DFT results

Compound  Symmetry  Case  Method  Remark  Result
Cu2V1.5As0.5O7  C2/c  random solid solution  r2SCAN  -  mixing energy -1.3 meV atom⁻¹; solid-solution interaction parameter W -0.039 eV per shared site; net magnetic spin moment μ_spin 0.00 μ_B/atom; density ρ 4.04 g/cm3; excess volume relative to Vegard's law 0.5 %
Ga3NP2  C222  -  PBEsol  -  lowest ω_opt(Γ) (< 0 if imaginary) 97.14 cm-1; average κL at 300 K 43.33 W/m·K; direction-averaged lattice contribution to the thermal conductivity at 300 K with every element isotopically pure 44.79 W/m·K
AuSi4Sb2  C2/m  (001) biaxial strain, ε = +1%  r2SCAN  -  DOS within ~0.2 eV of EF 0.315 states/eV per atom; energy relative to the unstrained structure 2.033 meV atom⁻¹; half-trace of the in-plane stress tensor (compression negative) 1.484 GPa
Ir2NiAu2  R-3m  using the Ir2Cu2Ni cell parameters  PBEsol  -  lowest ω_opt(Γ) (< 0 if imaginary) 73.84 cm-1
K3NdHo2S6  C2/m  -  r2SCAN+rVV10  -  effective mass of electrons along the crystallographic b axis 0.50 m_0; electron m* (∥ a) 0.50 m_0; me* (⊥ ab) 0.72 m_0
Yb2InGe2  P4/mbm  -  r2SCAN  -  density of electronic states at εF 0.88 per eV per atom
CsTi2Cl7  P21/m  (10-1) surface, ending in Cl over 2 Cl  r2SCAN+U+rVV10  -  occupied surface-state energy relative to the VBM 0.11 eV; tensile surface stress τ averaged over in-plane directions 0.1 N/m
Li4PdP2S8  P-1  -  r2SCAN  -  dNN(P–S) 2.01 Å; dNN(Pd–S) 2.34 Å; dNN(Li–S) 2.50 Å
C8H7N3OS  P2_1/c  -  r2SCAN+rVV10 shifted to the HSE06 gap  -  RI at 589 nm (along b) 1.90; refractive index at 589 nm for light polarized nearly perpendicular to the ab plane 2.05; refractive index at 589 nm in a direction 10° from the a axis 2.21
Ca8AsP5  I-4  -  r2SCAN  -  density of electronic states at εF 0.77 per eV per atom
TaW7  P4/mmm  -  r2SCAN  -  thermal pressure slope ∂Pth/∂T along a at 300 K 3.8 MPa/K; b-axis thermal pressure coefficient at 300 K 3.8 MPa/K; compressive thermal stress along c per unit temperature rise in a fixed cell at 300 K 3.9 MPa/K
Pm-3m MgAg(100) on I41/amd Mg2NF(001)  -  -  r2SCAN+rVV10 with HSE06 band edges  this method failed a lab check: a barrier's change between two metals on one substrate  n-SBH 1.90 eV; p-SBH 1.77 eV
BaLa3Ni2O8  Amm2  -  r2SCAN+U  -  formation energy -2.83 eV/atom
Pb2SiGe2  Cm  +1% uniaxial deformation along [100]  r2SCAN  -  longest Ge bond length in the first coordination shell 2.801 Å; average lateral strain -0.245 %
calcium selenate  I4_1/a  V_Ca  HSE06  -  transition level ε(0/+1) measured from the VBM 1.19 eV; transition level ε(0/+1) measured down from the CBM 4.59 eV; transition level ε(-2/0) measured from the VBM 1.62 eV; transition level ε(-2/0) measured down from the CBM 4.15 eV
CuAu3  Pm-3m  -  PBEsol + SOC  -  phonon cutoff energy 24 meV
IrSbP  P21/c  interstitial H, in the growth that favours it most  r2SCAN with HSE06 band edges  -  formation energy with the Fermi level at midgap 1.89 eV
Hf2TiAg  P4/mmm  -  PET-MAD-S 1.6 (machine-learned potential)  -  lowest ω_opt(Γ) (< 0 if imaginary) 87.94 cm-1
ZrVO4  C2/m  -  r2SCAN+U  -  square root of the per-axis mean-square displacement (MSD) of Zr at 298 K 0.065 Å; square root of the per-axis mean-square displacement (MSD) of V at 298 K 0.067 Å; square root of the per-axis mean-square displacement (MSD) of O at 298 K 0.092 Å
SrLaAgSe2S  Cmcm  F_Se  r2SCAN+rVV10 with HSE06 band edges  further charges may be stable  spectral width of the emission at T = 300 K (h⁺ capture, initial q = -1) 0.43 eV
Co21Sn2B6  Fm-3m  -  r2SCAN  -  total ms (with SOC) 25.61 μB per formula unit
ZrC(100)/1L PtTe2 contact  -  -  r2SCAN+rVV10  -  work of separation without relaxation 0.729 J m⁻²; interfacial spacing 3.015 Å; work function Φ of the contact 4.062 eV; vacuum level (VL) shift due to the added sheet 0.279 eV
Pt6B  C2/c  -  r2SCAN  -  intrinsic resistivity at 300 K 15.5 μΩ·cm
Mg(OH)F  Pnma  -  r2SCAN  -  incompressibility 75 GPa
YGa3N4  I-42m  -  r2SCAN  -  atomic volume 12.9 Å³/atom
zinc telluride  F-43m  Cl_Te-Cl_Te complex  HSE06  the host may rearrange around Cl_Te–Cl_Te(-2)  metastable transition level ε(-2/-1) measured from the VBM 1.87 eV; metastable transition level ε(-2/-1) measured down from the CBM 0.37 eV
cuprous iodide  P-3m1  nanosheet, 1 monolayer  LDA  -  mh* (harmonic average over directions) 0.617 m_0
BFCl2  Cmcm  at 1.5 GPa  rVV10  -  atomic volume 19.0 Å³/atom
PaHf2Se6  C2/m  -  r2SCAN+rVV10  -  calculated fundamental gap including spin–orbit effects 0.00 eV
MoRu3  Imm2  -  r2SCAN  -  average imaginary part of the interband relative permittivity (800–2500 nm) 60
Zr3O3N2  Cmcm  H_i, at the chemical potential limit most favorable to the defect  r2SCAN with HSE06 band edges  further charges may be stable  formation energy with the Fermi level at midgap 0.66 eV
sodium hexafluorostannate(IV)  P-31m  -  r2SCAN+D3(BJ)-ATM  -  lowest ω_opt(Γ) (< 0 if imaginary) 70.57 cm-1; average electronic part of the relative permittivity 1.964; long-wavelength refractive index n∞ averaged over polarisation directions 1.401; birefringence (ne − no) 0.001